DFT results

Compound & Space group & System & Theory & Remark & Result \\
\hline
Ba2C2At & C2/c, monoclinic & - & r²SCAN+rVV10 & - & CIELAB lightness L* 38; CIE a* 11; b* value 6; CIELAB chroma 12 \\
Ba5Ta2O9(O2) & C2/c, monoclinic & - & r²SCAN shifted to the HSE06 gap & - & refractive index (589 nm, 19° from c) 1.98; refractive index nb at 589 nm 1.98; real part of the refractive index at 589 nm with the electric field 21° off the a axis 2.00 \\
LaY4 & Cmmm, orthorhombic & - & rVV10 & doubtful: it includes the strain energy of another functional's geometry & formation energy from the elements 0.0 eV/atom \\
film of titanium diantimonide (101) on yttrium fluoride (010) & - & - & r²SCAN+rVV10 & - & shortest nearest-neighbor distance across the interface 2.13 Å; interface dipole Δ 0.70 eV \\
FeP4 & C2/c & - & r²SCAN shifted to the HSE06 gap & - & static refractive index n(0) 3.62; clamped-ion dielectric permittivity ε(∞) 13.1; refractive index at 589 nm 4.12; Δn(λ → ∞) 0.223; birefringence Δn at 589 nm 0.587; photon energy at which the direct absorption coefficient reaches 1 μm⁻¹ 2.29 eV \\
ZnSnSb2 & I-42d, tetragonal & neutral tin monovacancy (V_{Sn}), Sn-rich & r²SCAN+rVV10 & ends as Sb on Sn's site beside a vacancy of Sb & change in net magnetic moment 0.0 μ_B \\
BaPdGe2 & Pmmn & - & DFT-r2SCAN & - & unscreened Drude plasma frequency ħω_p 3.95 eV; smallest eigenvalue of the unscreened plasma frequency tensor 1.24 eV; lowest plasmon frequency 12.20 eV; solar absorptance of an opaque sample 53 %; light transmittance τv of a 10 nm layer 37 %; hyperbolic bandwidth 0.60 eV \\
Sc2CoInC & P4/mmm & - & DFT-r2SCAN & - & principal component of the electric field gradient at the scandium site -7.89 ×10²¹ V/m²; Sc quadrupolar asymmetry parameter ηQ 0.20; magnitude of CQ(Sc) 42.0 MHz; highest-frequency Sc NQR line 8.96 MHz; principal component of the electric field gradient at the cobalt site -9.54 ×10²¹ V/m²; Co quadrupolar asymmetry parameter ηQ 0.04 \\